First-principles data

Mg17Al11Si (Cm, #8) by r2SCAN => distance to the convex hull 28 meV per atom, cohesive energy (E_coh) 2.54 eV/atom, Fermi-level density of states 0.32 per eV per atom, band-structure Sommerfeld coefficient γ_band 21.8 mJ/(mol K²), mass density 2.16 g/cc
Ti5Nb2 (C2/c, #15) by r2SCAN => distance to the convex hull 77 meV per atom, cohesive energy (E_coh) 5.11 eV/atom, Fermi-level density of states 0.98 per eV per atom, band-structure Sommerfeld coefficient γ_band 16.17 mJ/(mol K²), mass density 5.75 g/cc
PtCu3Au (C2/c) by r2SCAN => distance to the convex hull 22 meV per atom, cohesive energy (E_coh) 4.27 eV/atom, Fermi-level density of states 0.30 per eV per atom, band-structure Sommerfeld coefficient γ_band 3.50 mJ/(mol K²), mass density 14.32 g/cc, formation energy with SOC -0.106 eV/atom
Ta4Cr2Al3C3 (C2/c, #15) by r2SCAN => distance to the convex hull 111 meV per atom, cohesive energy (E_coh) 6.44 eV/atom, Fermi-level density of states 0.31 per eV per atom, band-structure Sommerfeld coefficient γ_band 8.9 mJ/(mol K²), mass density 9.68 g/cc, formation energy with SOC -0.408 eV/atom
Ba16Pt3Au5 (Cm, #8) by r2SCAN => distance to the convex hull 0.0 meV per atom, cohesive energy (E_coh) 3.41 eV/atom, Fermi-level density of states 0.54 per eV per atom, band-structure Sommerfeld coefficient γ_band 30.5 mJ/(mol K²), mass density 5.44 g/cc, formation energy with SOC -0.611 eV/atom
BaYPd8B2 (P6/mmm, #191) by r2SCAN => distance to the convex hull 29 meV per atom, cohesive energy (E_coh) 4.86 eV/atom, Fermi-level density of states 0.25 per eV per atom, band-structure Sommerfeld coefficient γ_band 7.1 mJ/(mol K²), mass density 9.17 g/cc
ScTi2Ir3 (P4/mmm, #123) by r2SCAN => distance to the convex hull 19 meV per atom, cohesive energy (E_coh) 6.79 eV/atom, Fermi-level density of states 0.66 per eV per atom, band-structure Sommerfeld coefficient γ_band 9.36 mJ/(mol K²), mass density 12.8 g/cc, formation energy with SOC -0.985 eV/atom
Ni21Ge2B6 (Fm-3m, #225) by r2SCAN => distance to the convex hull 0.0 meV per atom, cohesive energy (E_coh) 5.18 eV/atom, Fermi-level density of states 0.56 per eV per atom, band-structure Sommerfeld coefficient γ_band 38.3 mJ/(mol K²), mass density 8.59 g/cc
Sr2Rh3Cu (R-3m, #166) by r2SCAN => distance to the convex hull 0.0 meV per atom, cohesive energy (E_coh) 4.22 eV/atom, Fermi-level density of states 0.60 per eV per atom, band-structure Sommerfeld coefficient γ_band 8.52 mJ/(mol K²), mass density 8.07 g/cc
Mn4Co8Al3Ge (R-3m, #166) by r2SCAN => distance to the convex hull 3 meV per atom, cohesive energy (E_coh) 4.43 eV/atom, Fermi-level density of states 0.42 per eV per atom, band-structure Sommerfeld coefficient γ_band 15.8 mJ/(mol K²), mass density 7.71 g/cc
CaMg11Ag (C2/m, #12) by r2SCAN => distance to the convex hull 14 meV per atom, cohesive energy (E_coh) 1.89 eV/atom, Fermi-level density of states 0.48 per eV per atom, band-structure Sommerfeld coefficient γ_band 14.7 mJ/(mol K²), mass density 2.27 g/cc
Ca2Ni3Ge (P6_3/mmc, #194) by r2SCAN => distance to the convex hull 74 meV per atom, cohesive energy (E_coh) 3.97 eV/atom, Fermi-level density of states 0.67 per eV per atom, band-structure Sommerfeld coefficient γ_band 9.48 mJ/(mol K²), mass density 5.72 g/cc
Ba4SrAg (P2_1/m, #11) by r2SCAN => distance to the convex hull 40 meV per atom, cohesive energy (E_coh) 2.20 eV/atom, Fermi-level density of states 0.77 per eV per atom, band-structure Sommerfeld coefficient γ_band 10.80 mJ/(mol K²), mass density 3.74 g/cc
YNiRhB2C (I-4m2) by r2SCAN => distance to the convex hull 0.0 meV per atom, cohesive energy (E_coh) 6.37 eV/atom, Fermi-level density of states 0.18 per eV per atom, band-structure Sommerfeld coefficient γ_band 2.58 mJ/(mol K²), mass density 6.86 g/cc
ordered BaIn1.5Ga0.5 (Cm, #8) by r2SCAN => distance to the convex hull 22 meV per atom, cohesive energy (E_coh) 2.96 eV/atom, Fermi-level density of states 0.18 per eV per atom, band-structure Sommerfeld coefficient γ_band 1.29 mJ/(mol K²), mass density 6.16 g/cc
Hf6PtAl2 (P-62m) by r2SCAN => distance to the convex hull 0.0 meV per atom, cohesive energy (E_coh) 6.19 eV/atom, Fermi-level density of states 0.70 per eV per atom, band-structure Sommerfeld coefficient γ_band 14.76 mJ/(mol K²), mass density 12.09 g/cc, formation energy with SOC -0.525 eV/atom
CrPO2 (P2/c, #13) by r2SCAN+U => distance to the convex hull 444 meV per atom, Fermi-level density of states 0.12 per eV per atom, band-structure Sommerfeld coefficient γ_band 1.12 mJ/(mol K²), mass density 4.28 g/cc
Y2Rh2Al (Immm, #71) by r2SCAN => distance to the convex hull 0.0 meV per atom, cohesive energy (E_coh) 5.49 eV/atom, Fermi-level density of states 0.50 per eV per atom, band-structure Sommerfeld coefficient γ_band 5.90 mJ/(mol K²), mass density 6.79 g/cc
BaMn3Cr4O12 (Im-3, #204) by r2SCAN+U => distance to the convex hull 54 meV per atom, Fermi-level density of states 0.42 per eV per atom, band-structure Sommerfeld coefficient γ_band 19.8 mJ/(mol K²), mass density 5.68 g/cc
Ca8IrIn2 (C2/m) by r2SCAN => distance to the convex hull 41 meV per atom, cohesive energy (E_coh) 2.95 eV/atom, Fermi-level density of states 0.86 per eV per atom, band-structure Sommerfeld coefficient γ_band 22.2 mJ/(mol K²), mass density 3.61 g/cc, formation energy with SOC -0.352 eV/atom
HfZr2Pt (P4/mmm) by r2SCAN => distance to the convex hull 82 meV per atom, cohesive energy (E_coh) 6.41 eV/atom, Fermi-level density of states 0.88 per eV per atom, band-structure Sommerfeld coefficient γ_band 8.36 mJ/(mol K²), mass density 11.31 g/cc, formation energy with SOC -0.545 eV/atom
Rb2AgU3Se8 (Cm, #8) by r2SCAN+rVV10 => distance to the convex hull 68 meV per atom, cohesive energy (E_coh) 4.51 eV/atom, Fermi-level density of states 0.14 per eV per atom, band-structure Sommerfeld coefficient γ_band 4.8 mJ/(mol K²), mass density 5.70 g/cc, formation energy with SOC -1.342 eV/atom
Mn4Pd15Bi (P4/mmm, #123) by r2SCAN => distance to the convex hull 6 meV per atom, cohesive energy (E_coh) 4.17 eV/atom, Fermi-level density of states 0.63 per eV per atom, band-structure Sommerfeld coefficient γ_band 29.6 mJ/(mol K²), mass density 10.98 g/cc, formation energy with SOC -0.323 eV/atom
LuNiGe3 (Cmmm) by r2SCAN => distance to the convex hull 6 meV per atom, cohesive energy (E_coh) 4.65 eV/atom, Fermi-level density of states 0.25 per eV per atom, band-structure Sommerfeld coefficient γ_band 2.90 mJ/(mol K²), mass density 8.66 g/cc